compound, symmetry, functional, DOS near E_F (about ±0.4 eV) [states/eV per atom], largest atomic spin magnetic moment [Bohr magnetons], orbital part of the moment on the most strongly magnetic element [Bohr magnetons]
FeIr2Zn, P4/mmm, DFT-PBEsol, 0.924, 2.162, 0.084